monoclinic Na2CrBr4 (C2/m)
functional: r2SCAN+U+rVV10
Bader volume averaged over Na sites: 9.3 Å³
Bader volume averaged over Cr sites: 13.1 Å³
Bader volume averaged over Br sites: 39.4 Å³

monoclinic Tl3BiSc2Te6 (C2/m)
functional: r2SCAN+rVV10
Bader volume averaged over Tl sites: 31.5 Å³
Bader volume averaged over Bi sites: 26.0 Å³
Bader volume averaged over Sc sites: 12.2 Å³
Bader volume averaged over Te sites: 40.7 Å³

hexagonal YMg14Ga (P-6m2)
functional: DFT (r2SCAN)
Bader volume averaged over Y sites: 23.3 Å³
Bader volume averaged over Mg sites: 19.3 Å³
Bader volume averaged over Ga sites: 43.8 Å³

tetragonal ScMg8 (I4/mmm)
functional: DFT (r2SCAN)
Bader volume averaged over Sc sites: 19.2 Å³
Bader volume averaged over Mg sites: 23.2 Å³

monoclinic La11Fe4Ge6 (C2/m)
functional: DFT (r2SCAN)
Bader volume averaged over La sites: 26.1 Å³
Bader volume averaged over Fe sites: 20.1 Å³
Bader volume averaged over Ge sites: 33.3 Å³

monoclinic CrMnZn2 (Pm)
functional: DFT (r2SCAN)
Bader volume averaged over Cr sites: 13.3 Å³
Bader volume averaged over Mn sites: 13.7 Å³
Bader volume averaged over Zn sites: 14.7 Å³

RbLiTb2S4 (Cmcm)
functional: DFT (r2SCAN)
Bader volume averaged over Rb sites: 26.3 Å³
Bader volume averaged over Li sites: 3.2 Å³
Bader volume averaged over Tb sites: 16.5 Å³
Bader volume averaged over S sites: 32.6 Å³

orthorhombic SrCaZn10 (Pmmm)
functional: DFT (r2SCAN)
Bader volume averaged over Sr sites: 18.6 Å³
Bader volume averaged over Ca sites: 14.3 Å³
Bader volume averaged over Zn sites: 17.9 Å³